Task: estimate the r2SCAN+U result for Mg14ZnFeO16 [P4/mmm].
Answer: u_rms of Mg along c at 298 K 0.064 Å, rms vibrational amplitude of magnesium in a direction perpendicular to c at 298 K 0.064 Å, u_rms of Zn along c at 298 K 0.064 Å, rms vibrational amplitude of zinc in a direction perpendicular to c at 298 K 0.068 Å, u_rms of Fe along c at 298 K 0.064 Å and rms vibrational amplitude of iron in a direction perpendicular to c at 298 K 0.060 Å

Task: estimate the DFT-r2SCAN result for Au8GaSb2 [C2/m].
Answer: Sb 5s orbital occupancy per atom 1.8, E_F-referenced center of mass of the occupied Sb 5s partial DOS -9.48 eV, Sb 5p orbital occupancy per atom 3.3 and E_F-referenced center of mass of the occupied Sb 5p partial DOS -3.73 eV

Q: What does r2SCAN+rVV10 give for La8SnBi4Te3 [R-3m, no. 166]?
A: The ħω_p (intraband, unscreened) is 2.82 eV, the energy of the lowest-lying plasmon is 11.19 eV, the solar absorptance of an opaque sample is 65 %, the T_vis of a 10 nm film is 41 %, the width of the hyperbolic region is 0.00 eV and the average interband ε₂ between 800 and 2500 nm is 5.5.

Task: estimate the r2SCAN+rVV10 result for C26H14Cl2N2O4 [P-1].
Answer: electron band mass 1.70 m0